Simulation summary

r2SCAN shifted to the HSE06 gap gives RbIF2 [R-3m] a photon energy hν at the 1 per micron onset of direct absorption of 6.04 eV, a theoretical absorption edge offset above E_g of 2.55 eV, a photon energy hν at the 10 per micron onset of direct absorption of 6.56 eV, a direct absorption coefficient at 589 nm of 0.00 per μm and an ideal solar cell efficiency η (thickness L = 0.5 μm, direct absorption) of 0.0 %.

r2SCAN+rVV10 shifted to the HSE06 gap gives monoclinic Cs3Pr2HoSe6 [#12] (remark: 4f levels left out) a photon energy hν at the 1 per micron onset of direct absorption of 3.13 eV, a theoretical absorption edge offset above E_g of 0.56 eV, a photon energy hν at the 10 per micron onset of direct absorption of 3.25 eV, a direct absorption coefficient at 589 nm of 0.00 per μm and an ideal solar cell efficiency η (thickness L = 0.5 μm, direct absorption) of 2.8 %.

r2SCAN+U shifted to the HSE06 gap gives Cu2NiF6 [C2/c] a photon energy hν at the 1 per micron onset of direct absorption of 4.41 eV, a theoretical absorption edge offset above E_g of 0.08 eV, a photon energy hν at the 10 per micron onset of direct absorption of 4.94 eV, a direct absorption coefficient at 589 nm of 0.00 per μm and an ideal solar cell efficiency η (thickness L = 0.5 μm, direct absorption) of 0.0 %.

r2SCAN+rVV10 shifted to the HSE06 gap gives C14H8Mn2N12W [P-1] a photon energy hν at the 1 per micron onset of direct absorption of 3.24 eV, a theoretical absorption edge offset above E_g of 0.16 eV, a photon energy hν at the 10 per micron onset of direct absorption of 4.07 eV, a direct absorption coefficient at 589 nm of 0.00 per μm and an ideal solar cell efficiency η (thickness L = 0.5 μm, direct absorption) of 2.4 %.

r2SCAN+rVV10 shifted to the HSE06 gap predicts that orthorhombic KLiAg2Cl4 [#23] has a photon energy hν at the 1 per micron onset of direct absorption of 3.96 eV, a theoretical absorption edge offset above E_g of 1.24 eV, a photon energy hν at the 10 per micron onset of direct absorption of 4.70 eV, a direct absorption coefficient at 589 nm of 0.00 per μm and an ideal solar cell efficiency η (thickness L = 0.5 μm, direct absorption) of 0.1 %.

r2SCAN+rVV10 shifted to the HSE06 gap predicts that InCl5 [P2/m] has a photon energy hν at the 1 per micron onset of direct absorption of 3.25 eV, a theoretical absorption edge offset above E_g of 0.09 eV, a photon energy hν at the 10 per micron onset of direct absorption of 5.04 eV, a direct absorption coefficient at 589 nm of 0.00 per μm and an ideal solar cell efficiency η (thickness L = 0.5 μm, direct absorption) of 2.2 %.

r2SCAN shifted to the HSE06 gap gives rhombohedral RaSeF6 [#166] a photon energy hν at the 1 per micron onset of direct absorption of 5.63 eV, a theoretical absorption edge offset above E_g of 0.04 eV, a photon energy hν at the 10 per micron onset of direct absorption of 5.67 eV, a direct absorption coefficient at 589 nm of 0.00 per μm and an ideal solar cell efficiency η (thickness L = 0.5 μm, direct absorption) of 0.0 %.

r2SCAN+U+rVV10 shifted to the HSE06 gap gives monoclinic MgFeCl5 [#15] a photon energy hν at the 1 per micron onset of direct absorption of 3.03 eV, a theoretical absorption edge offset above E_g of 0.02 eV, a photon energy hν at the 10 per micron onset of direct absorption of 3.11 eV, a direct absorption coefficient at 589 nm of 0.00 per μm and an ideal solar cell efficiency η (thickness L = 0.5 μm, direct absorption) of 4.3 %.